With self-consistent phonons (a learned potential corrected by r2SCAN+rVV10, on DFT's structure as the potential relaxed it when warm), we obtain for La3Bi2Te3 (P4/nmm) (temperature: 300) a lowest static phonon frequency in the supercell at room temperature (SCPH, r2SCAN-corrected potential) of 9 cm^-1, a static ω of the softest cell-doubling phonon (T = 300 K, SCPH, r²SCAN-corrected ML potential) of 9 cm^-1, a static frequency of the lowest-lying zone-centre optic mode at room temperature by SCPH with an interatomic potential corrected to the r2SCAN level of 19 cm^-1, a σ^A (300 K, SCPH, r²SCAN-corrected MLIP, incl. zero-point motion) of 0.20, a SCPH atomic volume at room temperature using an r2SCAN-corrected potential of 33.55 Å³ per atom and a vibrational free energy F_vib at room temperature (SCPH, r²SCAN-corrected ML potential) of -67.5 meV/atom. Calculations on MgRh2Zn2 (C2/m) with r²SCAN yield an unscreened Drude ħω_p of 4.70 eV, a minimum unscreened plasma energy over polarizations of 4.58 eV, a lowest bulk plasmon energy of 15.36 eV, a localized surface plasmon resonance quality factor −ε1/ε2 at 633 nm of 0.27, a fraction of incident sunlight absorbed by an opaque specimen of 38 % and a daylight transmittance of a 10 nm film of 26 %.